DFT results

With r2SCAN with HSE06 band edges, we obtain for O vacancy in CaP4O11 (space group Cmce) (site 16g at 0.13 0.15 0.6, in the growth that favours it most) (remark: further charges may be stable) a formation energy at the VBM for charge state +1 of -0.66 eV and a formation energy at the VBM for charge state 0 of 0.69 eV.